Calculated properties

[r²SCAN+rVV10] TbPo (space group Fm-3m): mean net atomic charge of Tb from Bader analysis = 1.46 e, mean net atomic charge of Po from Bader analysis = -1.46 e